Calculated properties

Y2ThNi9 (R-3m), (0001) surface / r²SCAN / ΔE_ads(H2O) at the r²SCAN level: -0.91 eV / ΔE_ads(NH3) at the r²SCAN level: -1.00 eV / r2SCAN adsorption energy difference (H2O minus NH3): 0.080 eV
(101)-oriented tetragonal CuAg surface (P4/mmm, tetragonal), slab: large / r²SCAN / ΔE_ads(H2O) at the r²SCAN level: -0.31 eV / ΔE_ads(NH3) at the r²SCAN level: -0.59 eV / r2SCAN adsorption energy difference (H2O minus NH3): 0.285 eV
(100)-oriented orthorhombic Ag14ZnSn surface (Amm2, orthorhombic) / r²SCAN / ΔE_ads(H2O) at the r²SCAN level: -0.24 eV / ΔE_ads(NH3) at the r²SCAN level: -0.46 eV / r2SCAN adsorption energy difference (H2O minus NH3): 0.23 eV
(110)-oriented tetragonal Ca2TiO4 surface (P4122, tetragonal) / r²SCAN / ΔE_ads(H2O) at the r²SCAN level: -1.37 eV